With PBEsol, we obtain for Ti3V5Al intermetallic [Imm2] a ρ_calc of 5.48 g cm⁻³, an energy relative to competing phases of 112 meV/atom and a DOS at the Fermi level of 1.39 per eV per atom.